[r²SCAN+rVV10] tetragonal Zr8N5 in P-4m2, #115: crystallographic density D_x = 6.87 g cm⁻³, energy above the convex hull of competing phases = 32 meV atom⁻¹, cohesive energy per atom = 7.11 eV/atom, DOS at the Fermi level = 0.44 per eV per atom
[r²SCAN+rVV10] K2Na6Bi2O4Te3 in P-1: crystallographic density D_x = 4.16 g cm⁻³, energy above the convex hull of competing phases = 113 meV atom⁻¹, cohesive energy per atom = 3.14 eV/atom
[r²SCAN] monoclinic Ba7Sr8MoO16 in C2/m, #12: crystallographic density D_x = 5.59 g cm⁻³, energy above the convex hull of competing phases = 124 meV atom⁻¹, cohesive energy per atom = 5.18 eV/atom
[HSE06] monoclinic ordered Mg0.8Hg0.2S0.4Te0.6 in Cm, #8: crystallographic density D_x = 4.225 g cm⁻³, average nearest-neighbor distance = 2.570 angstrom, a-axis lattice constant = 22.68 angstrom, lattice parameter b = 4.375 angstrom, lattice constant c = 6.125 angstrom, angle β between the conventional lattice vectors a and c = 105.6 °